Calculated properties

Compound & Space group & Case & Method & Remark & Result & expt. \\
\hline
SiO2 & Pnnm & - & r2SCAN meta-GGA & - & r2SCAN E_g w/o SOC 6.34 eV & SiO2 (amorphous, fused silica): band gap 9.0 eV (298 K) \\
Ca2ScPt4Ge3 & P-4m2 & - & r2SCAN meta-GGA & - & elastic modulus c11 138 GPa; elastic modulus c12 61.2 GPa; elastic modulus c13 114 GPa; elastic modulus c33 190 GPa; elastic modulus c44 38.6 GPa; elastic modulus c66 4.8 GPa & - \\
BaBi3 & Pm-3m & - & PBEsol+SOC & - & (1/ρ)(dρ/dT) at room temperature 0.34 % per K; volume resistivity at 77 K 21 μΩ·cm; ρ_wire (8 nm, 300 K, best of three axes) 110 μΩ·cm; current-weighted carrier mean free path ℓ (300 K) 2.4 nm; transport relaxation time τ_tr (Drude model, 300 K) 2.8 fs; κ_e (Wiedemann–Franz, 300 K) 8.6 W m-1 K-1 & - \\
YScSe2 & R3m & - & PET-MAD-S 1.6 (machine-learned potential) & - & bulk elastic modulus 82 GPa & - \\
AmTiO3Cl & C2/m & - & r2SCAN meta-GGA & - & ΔH_f -3.16 eV/atom & - \\
La2AlSi2 & Pbam & - & r2SCAN meta-GGA & - & mean La Bader volume 23.6 Å³; mean Al Bader volume 24.5 Å³; mean Si Bader volume 24.6 Å³ & - \\
La2Si & Cmcm & - & r2SCAN meta-GGA & - & ΔH_f -0.55 eV/atom & - \\
Sr2Ag3In4Ge & P-4m2 & - & r2SCAN meta-GGA & - & cell volume per atom 25.3 Å3/atom & - \\
C30H24CdN4O8 & P-1 & - & r2SCAN+rVV10 & - & elastic modulus c44 11.1 GPa; elastic modulus c55 19.0 GPa; elastic modulus c66 10.8 GPa; elastic modulus c14 2.2 GPa; elastic modulus c15 9.6 GPa; elastic modulus c16 -12.2 GPa & - \\
La5Ge6 & Cmmm & (111) face & r2SCAN meta-GGA & - & E_surf 0.75 J/m2 & - \\
ordered Hf0.5Ti0.5N & I4_1/amd & (001) face, 4.4 Å thick & PBEsol+DMFT & - & maximum long-time d-shell magnetic moment in the paramagnetic phase 0.144 μB; maximum equal-time d-shell moment 1.468 μB; quasiparticle mass enhancement 1.155 & - \\
a-HfO2/VZr interface & - & - & r2SCAN with HSE06 band edges & a learned potential made the glass; doubtful & Schottky barrier to the valence band 4.372 eV & - \\
TaCo3 & P6_3/mmc & - & r2SCAN meta-GGA & - & total magnetic moment per atom 0.00 μB per atom & - \\
LaMgNi2 & Pnma & - & r2SCAN meta-GGA & - & per-atom electron population of the occupied La(5d) states 2.5; barycentre of the filled part of the La 5d band referenced to the Fermi energy -2.24 eV; per-atom electron population of the occupied La(4f) states 0.2; barycentre of the filled part of the La 4f band referenced to the Fermi energy -1.57 eV; per-atom electron population of the occupied Ni(3d) states 9.0; barycentre of the filled part of the Ni 3d band referenced to the Fermi energy -1.77 eV & - \\
CuPdPt2O6 & Cmmm & - & HSE06 hybrid DFT & - & calculated E_gap 1.54 eV & - \\
Ca2YbSb2 & P-3m1 & - & r2SCAN+rVV10 & - & main component V_zz of the EFG tensor at Ca 0.89 ×10²¹ V/m²; electric field gradient asymmetry η at the calcium nucleus 0.00; Ca quadrupolar coupling constant C_Q (absolute value) 0.880 MHz; Ca NQR frequency ν_NQR (highest line) 0.189 MHz; main component V_zz of the EFG tensor at Sb 1.36 ×10²¹ V/m²; electric field gradient asymmetry η at the antimony nucleus 0.00 & - \\